DFT results

We ran rev-vdW-DF2 on rhombohedral PdGeI₆ in R3̄ and found that its total spin moment per formula unit is 0.00 μB.

We ran r2SCAN+U on monoclinic FeGa(AsO₄)₂ in C2/m and found that its total spin moment is 0.00 μB/formula unit.

We ran r2SCAN on V2ZnPd5 in I4/mmm (remark: another spin order may be lower) and found that its magnetic moment per formula unit is 4.50 μB.

When FeCo4Ni4 in I4/mmm is calculated with HSE06, the total spin moment per formula unit is 14.22 μB.

When Mn2NiP in P4/nmm is calculated with r2SCAN+rVV10, the net moment per formula unit is 1.61 μB.

When tetragonal TlAg₇CuMg₁₆Ga₇S₃₂ in P4̄2m is calculated with r2SCANh, the net moment per formula unit is 0.00 μB.

When rhombohedral Mn₃SiGe in R3̄m is calculated with r2SCAN (remark: another spin order may be lower), the total magnetic moment per formula unit is 7.89 μB.

When tetragonal KIr₂B₂H in I4mm is calculated with r2SCAN, the magnetic moment is 0.00 μB per formula unit.

We ran r2SCAN on monoclinic zinc aluminum sulfide ZnAl₂S₄ in Cc and found that its net magnetic moment is 0.00 μB/formula unit.

We ran r2SCAN+rVV10 on wittichenite (BiCu₃S₃) and found that its total magnetic moment per formula unit is 0.00 μB.

When orthorhombic Mn₂CrAs₂O₉ in Iba2 is calculated with PBE+U, the total magnetic moment per formula unit is 0.00 μB.

We ran r2SCAN on cubic strontium ruthenium aluminum selenide Sr₂RuAlSe₆ in Fm3̄m (remark: another spin order may be lower) and found that its total spin moment per formula unit is 2.71 μB.

We ran r2SCAN on LiAuAl2 in Fm-3m and found that its magnetic moment is 0.00 μB/formula unit.

We ran r2SCANh on tetragonal ruthenium niobium oxide Ru₂Nb₃O₁₀ in P4₂/mnm and found that its total magnetic moment is 1.00 μB per formula unit.

We ran r2SCAN on LiNb2CS2 in P-3m1 and found that its magnetic moment is 0.00 μB per formula unit.

When orthorhombic zinc gallium arsenide ZnGaAs₃ in Pnn2 is calculated with r2SCAN, the magnetic moment is 0.00 μB/formula unit.

We ran PBE on CaNi2Rh in R-3m and found that its net magnetic moment is 0.00 μB per formula unit.

When hexagonal barium zinc copper phosphide Ba₂ZnCuP₂ in P6̄m2 is calculated with PBEsol, the total magnetic moment is 0.15 μB per formula unit.

When tetragonal Nb-Rh compound NbRh in P4/mmm is calculated with PBE, the magnetic moment per formula unit is 0.00 μB.

We ran r2SCAN on tetragonal Ta-Pt-Sn compound Ta₄Pt₅Sn₅ in I4̄ and found that its magnetic moment is 0.00 μB/formula unit.

When monoclinic Rb₂Fe₃GeF₁₂ in C2/m is calculated with r2SCAN (remark: another spin order may be lower), the net magnetic moment is 4.00 μB/formula unit.

We ran r2SCAN on rhombohedral silver protactinium fluoride AgPaF₆ in R3̄m and found that its total spin moment per formula unit is 0.00 μB.

We ran r2SCAN on BaRu3Sn6 in Cmcm and found that its total spin moment per formula unit is 0.00 μB.

We ran r2SCAN on orthorhombic vanadium molybdenum rhenium nitride V₃Mo₂Re₄N₈ in Pmn2₁ and found that its magnetic moment is 0.00 μB/formula unit.

When CoNiAuCuN in Pmmm is calculated with PBEsol (remark: another spin order may be lower), the total magnetic moment per formula unit is 1.21 μB.

When cubic Ni₂SiO₄ in Fd3̄m is calculated with AM05+SOC (remark: other calculations of this phase find no net moment), the magnetic moment is 3.99 μB per formula unit.

When orthorhombic AlSiCN in Pmc2₁ is calculated with r2SCAN, the total spin moment is 0.00 μB per formula unit.

We ran PBEsol+SOC on monoclinic lithium uranium bromide Li₂UBr₆ in C2/m and found that its M_tot is 1.57 μB per formula unit.

When orthorhombic barium strontium thorium oxide BaSrTh₂O₆ in Pmc2₁ is calculated with r2SCAN, the M_tot is 0.00 μB per formula unit.

When trigonal Ru-Ni-Al compound RuNiAl in P3m1 is calculated with MS-B86bl (remark: another spin order may be lower), the net moment is 0.52 μB/formula unit.

We ran r2SCAN+rVV10 on Sn2ClF3 in Cmcm and found that its net magnetic moment is 0.00 μB/formula unit.

When hexagonal Li-Al-Sn compound LiAlSn in P6₃mc is calculated with r2SCAN, the magnetic moment per formula unit is 0.00 μB.